Formula & Symmetry & Theory & Result \\
\hline
Sc3AsS2 & Immm & DFT (PBEsol) & conventional cell volume 215.8 Å³; number of formula units Z 2 \\
YTiIr2Al & I-4m2 & MACE-MPA-0 (machine-learned potential) & unit cell volume (10 atoms) 186.4 Å³ \\
NiSiGe & P4/mmm & DFT (PBEsol) & unit cell volume (Z = 4) 169.4 Å³; volume per atom 14.12 Å³ \\
Pb2Nb2O3(SeO3)4 & C2/c & r2SCAN+rVV10 & volume of the conventional unit cell (Z = 4) 1412 Å³ \\
Ta$_2$MnNi & P4/mmm & PET-OMat-S (machine-learned potential) & volume of the unit cell 57.84 Å³; number of formula units Z 1 \\
BaCaNH & P6$_3$mc & DFT (PBEsol) & unit-cell volume (8 atoms) 149.8 Å³ \\
BaSrO$_2$ & R$\bar{3}$m & DFT-LDA & unit-cell volume (hexagonal axes) 221.0 Å³; number of formula units Z 3; volume per atom 18.41 Å³ \\
HgIn$_4$P$_4$S & R3m & r2SCAN+rVV10 & unit-cell volume (hexagonal axes) 765.3 Å³; number of atoms in the cell 30; volume per atom 25.51 Å³ \\